First-principles data

Ga₆InMg in P4/mmm was studied in r²SCAN, where its energy above hull (E_hull) equals 119 meV/atom, its cohesive energy per atom equals 2.58 eV/atom, its density of states at the Fermi energy equals 0.36 per eV per atom, its bare electronic specific heat coefficient γ equals 6.80 mJ/(mol K²) and its density equals 6.09 g cm⁻³.

Within r²SCAN, Heusler SnMnRh₂ is found to have an energy above hull (E_hull) of 0.0 meV/atom, a cohesive energy per atom of 4.94 eV/atom, a density of states at the Fermi energy of 0.29 per eV per atom, a bare electronic specific heat coefficient γ of 2.72 mJ/(mol K²), a density of 10.31 g cm⁻³ and a formation energy per atom including spin-orbit coupling of -0.592 eV/atom.

Within r²SCAN, Pd₄WTi₅ in P4/mmm is found to have an energy above hull (E_hull) of 57 meV/atom, a cohesive energy per atom of 5.20 eV/atom, a density of states at the Fermi energy of 0.88 per eV per atom, a bare electronic specific heat coefficient γ of 20.7 mJ/(mol K²), a density of 8.91 g cm⁻³ and a formation energy per atom including spin-orbit coupling of -0.413 eV/atom.

Within r²SCAN, Zn₃Pt₄Ti₂ in C2/m is found to have an energy above hull (E_hull) of 36 meV/atom, a cohesive energy per atom of 4.84 eV/atom, a density of states at the Fermi energy of 0.39 per eV per atom, a bare electronic specific heat coefficient γ of 8.28 mJ/(mol K²), a density of 13.48 g cm⁻³ and a formation energy per atom including spin-orbit coupling of -0.770 eV/atom.

Within r²SCAN, FeHf₅Sb₃ in P6̄2m is found to have an energy above hull (E_hull) of 41 meV/atom, a cohesive energy per atom of 5.38 eV/atom, a density of states at the Fermi energy of 0.53 per eV per atom, a bare electronic specific heat coefficient γ of 11.16 mJ/(mol K²), a density of 12.01 g cm⁻³ and a formation energy per atom including spin-orbit coupling of -0.479 eV/atom.

Ga₂MgCa₅ in I4/mcm was studied in r²SCAN, where its energy above hull (E_hull) equals 37 meV/atom, its cohesive energy per atom equals 2.53 eV/atom, its density of states at the Fermi energy equals 0.97 per eV per atom, its bare electronic specific heat coefficient γ equals 18.24 mJ/(mol K²) and its density equals 2.38 g cm⁻³.

Within r²SCAN, Pd₁₃Y₃B₂ in P6/mmm is found to have an energy above hull (E_hull) of 84 meV/atom, a cohesive energy per atom of 4.94 eV/atom, a density of states at the Fermi energy of 0.34 per eV per atom, a bare electronic specific heat coefficient γ of 14.4 mJ/(mol K²) and a density of 9.33 g cm⁻³.

Within r2SCAN+rVV10, La₂PS in Pmmn is found to have an energy above hull (E_hull) of 0.0 meV/atom, a cohesive energy per atom of 5.97 eV/atom, a density of states at the Fermi energy of 0.36 per eV per atom, a bare electronic specific heat coefficient γ of 3.36 mJ/(mol K²) and a density of 5.35 g cm⁻³.

Within r²SCAN, BaRhPdAl5 in Imm2 is found to have an energy above hull (E_hull) of 23 meV/atom, a cohesive energy per atom of 4.36 eV/atom, a density of states at the Fermi energy of 0.37 per eV per atom, a bare electronic specific heat coefficient γ of 7.04 mJ/(mol K²) and a density of 5.05 g cm⁻³.

Within r²SCAN, Sn₄Pr₅ in Pnma is found to have an energy above hull (E_hull) of 3 meV/atom, a density of states at the Fermi energy of 0.44 per eV per atom, a bare electronic specific heat coefficient γ of 9.36 mJ/(mol K²), a density of 6.77 g cm⁻³, a total magnetic moment without the 4f contribution of 0.63 μB per formula unit and a formation energy per atom including spin-orbit coupling of -0.889 eV/atom.

Within r2SCAN+rVV10, BiSn₂In in I4/mmm is found to have an energy above hull (E_hull) of 107 meV/atom, a cohesive energy per atom of 2.94 eV/atom, a density of states at the Fermi energy of 0.59 per eV per atom, a bare electronic specific heat coefficient γ of 5.60 mJ/(mol K²), a density of 7.95 g cm⁻³ and a formation energy per atom including spin-orbit coupling of 0.078 eV/atom.

Ga₂Pt₄Nb₃ in C2/m was studied in r²SCAN, where its energy above hull (E_hull) equals 0.0 meV/atom, its cohesive energy per atom equals 6.05 eV/atom, its density of states at the Fermi energy equals 0.31 per eV per atom, its bare electronic specific heat coefficient γ equals 6.66 mJ/(mol K²), its density equals 14.13 g cm⁻³ and its formation energy per atom including spin-orbit coupling equals -0.738 eV/atom.

Within r²SCAN, FeCo6Pt12 in R-3 is found to have an energy above hull (E_hull) of 43 meV/atom, a cohesive energy per atom of 5.47 eV/atom, a density of states at the Fermi energy of 0.79 per eV per atom, a bare electronic specific heat coefficient γ of 35.5 mJ/(mol K²), a density of 17.13 g cm⁻³ and a formation energy per atom including spin-orbit coupling of -0.129 eV/atom.

Within r2SCAN+rVV10, TcCu₂CsCl₈ in C2/m is found to have an energy above hull (E_hull) of 78 meV/atom, a cohesive energy per atom of 3.31 eV/atom, a density of states at the Fermi energy of 0.46 per eV per atom, a bare electronic specific heat coefficient γ of 13.0 mJ/(mol K²) and a density of 3.36 g cm⁻³.

Pd6AlSe2 in I4mm was studied in r²SCAN, where its energy above hull (E_hull) equals 28 meV/atom, its cohesive energy per atom equals 4.14 eV/atom, its density of states at the Fermi energy equals 0.45 per eV per atom, its bare electronic specific heat coefficient γ equals 9.63 mJ/(mol K²) and its density equals 8.96 g cm⁻³.

Within r2SCAN+rVV10, CdAg₂Cl₅ in Cmcm is found to have an energy above hull (E_hull) of 58 meV/atom, a cohesive energy per atom of 2.66 eV/atom, a density of states at the Fermi energy of 0.26 per eV per atom, a bare electronic specific heat coefficient γ of 4.88 mJ/(mol K²) and a density of 4.07 g cm⁻³.

Within r²SCAN, Ca3Ag4Al4 in I-43m is found to have an energy above hull (E_hull) of 54 meV/atom, a cohesive energy per atom of 3.19 eV/atom, a density of states at the Fermi energy of 0.63 per eV per atom, a bare electronic specific heat coefficient γ of 16.3 mJ/(mol K²) and a density of 4.40 g cm⁻³.

Pt₂TbSi in Pnma was studied in r²SCAN (remark: 4f levels left out), where its energy above hull (E_hull) equals 0.0 meV/atom, its density of states at the Fermi energy equals 0.36 per eV per atom, its bare electronic specific heat coefficient γ equals 3.40 mJ/(mol K²), its density equals 13.69 g cm⁻³ and its formation energy per atom including spin-orbit coupling equals -1.224 eV/atom.

Bi₂Au₄Ba₃ in C2/m was studied in r2SCAN+rVV10, where its energy above hull (E_hull) equals 44 meV/atom, its cohesive energy per atom equals 3.83 eV/atom, its density of states at the Fermi energy equals 0.33 per eV per atom, its bare electronic specific heat coefficient γ equals 6.93 mJ/(mol K²), its density equals 9.69 g cm⁻³ and its formation energy per atom including spin-orbit coupling equals -0.810 eV/atom.

Within r²SCAN, Au₂Cu₃Sr in P6/mmm is found to have an energy above hull (E_hull) of 96 meV/atom, a cohesive energy per atom of 3.69 eV/atom, a density of states at the Fermi energy of 0.37 per eV per atom, a bare electronic specific heat coefficient γ of 5.22 mJ/(mol K²), a density of 10.34 g cm⁻³ and a formation energy per atom including spin-orbit coupling of -0.311 eV/atom.

SnAg₃ in Imm2 was studied in r²SCAN, where its energy above hull (E_hull) equals 61 meV/atom, its cohesive energy per atom equals 2.91 eV/atom, its density of states at the Fermi energy equals 0.27 per eV per atom, its bare electronic specific heat coefficient γ equals 2.60 mJ/(mol K²), its density equals 9.66 g cm⁻³ and its formation energy per atom including spin-orbit coupling equals 0.064 eV/atom. When SnAg3 (Pmmn) is measured, the density is 9.83 g/cm³ (aged filings) and the formation enthalpy is -16.8 kJ/mol, or -0.0435 eV/atom (298 K).

Y₄SrS₆ in Cmcm was studied in r²SCAN, where its energy above hull (E_hull) equals 21 meV/atom, its cohesive energy per atom equals 5.65 eV/atom, its density of states at the Fermi energy equals 0.29 per eV per atom, its bare electronic specific heat coefficient γ equals 7.6 mJ/(mol K²) and its density equals 4.10 g cm⁻³.

Within r²SCAN, SnRhSc in P6₃/mmc is found to have an energy above hull (E_hull) of 38 meV/atom, a cohesive energy per atom of 5.11 eV/atom, a density of states at the Fermi energy of 0.42 per eV per atom, a bare electronic specific heat coefficient γ of 2.97 mJ/(mol K²), a density of 7.99 g cm⁻³ and a formation energy per atom including spin-orbit coupling of -0.862 eV/atom.

Within r²SCAN, Sc₆Sb₂AsSe₃ in C2/m is found to have an energy above hull (E_hull) of 37 meV/atom, a cohesive energy per atom of 4.86 eV/atom, a density of states at the Fermi energy of 0.42 per eV per atom, a bare electronic specific heat coefficient γ of 12.0 mJ/(mol K²), a density of 5.16 g cm⁻³ and a formation energy per atom including spin-orbit coupling of -1.548 eV/atom.

Within r²SCAN, PdCa₄N in C2/c is found to have an energy above hull (E_hull) of 96 meV/atom, a cohesive energy per atom of 3.49 eV/atom, a density of states at the Fermi energy of 0.40 per eV per atom, a bare electronic specific heat coefficient γ of 5.58 mJ/(mol K²) and a density of 3.07 g cm⁻³.

Fr3Sn2Br9 in P-3m1 was studied in r2SCAN+rVV10, where its energy above hull (E_hull) equals 10 meV/atom, its density of states at the Fermi energy equals 0.02 per eV per atom, its bare electronic specific heat coefficient γ equals 0.8 mJ/(mol K²), its density equals 5.34 g cm⁻³ and its formation energy per atom including spin-orbit coupling equals -1.385 eV/atom.

Ni₅Y₂C₃ in P4/mbm was studied in r²SCAN, where its energy above hull (E_hull) equals 0.0 meV/atom, its cohesive energy per atom equals 5.80 eV/atom, its density of states at the Fermi energy equals 0.30 per eV per atom, its bare electronic specific heat coefficient γ equals 7.1 mJ/(mol K²) and its density equals 6.63 g cm⁻³.

Within r²SCAN, Zr₂CSe MAX phase is found to have an energy above hull (E_hull) of 0.0 meV/atom, a cohesive energy per atom of 6.77 eV/atom, a density of states at the Fermi energy of 0.17 per eV per atom, a bare electronic specific heat coefficient γ of 1.60 mJ/(mol K²) and a density of 6.88 g cm⁻³.

Within r²SCAN, Zr4CNS2 in P-3m1 is found to have an energy above hull (E_hull) of 42 meV/atom, a cohesive energy per atom of 6.82 eV/atom, a density of states at the Fermi energy of 0.37 per eV per atom, a bare electronic specific heat coefficient γ of 6.96 mJ/(mol K²) and a density of 6.19 g cm⁻³.

Within r²SCAN, Pt₅Ni₄W in P4/mmm is found to have an energy above hull (E_hull) of 48 meV/atom, a cohesive energy per atom of 5.65 eV/atom, a density of states at the Fermi energy of 0.94 per eV per atom, a bare electronic specific heat coefficient γ of 22.1 mJ/(mol K²), a density of 17.07 g cm⁻³ and a formation energy per atom including spin-orbit coupling of -0.139 eV/atom.

Within r²SCAN, SnIn₅Sr₃Ba₂ in P6̄m2 is found to have an energy above hull (E_hull) of 68 meV/atom, a cohesive energy per atom of 2.85 eV/atom, a density of states at the Fermi energy of 0.31 per eV per atom, a bare electronic specific heat coefficient γ of 8.0 mJ/(mol K²), a density of 5.44 g cm⁻³ and a formation energy per atom including spin-orbit coupling of -0.603 eV/atom.

Within r²SCAN, AgS in C2/c is found to have an energy above hull (E_hull) of 60 meV/atom, a cohesive energy per atom of 2.96 eV/atom, a density of states at the Fermi energy of 0.36 per eV per atom, a bare electronic specific heat coefficient γ of 1.72 mJ/(mol K²) and a density of 5.83 g cm⁻³.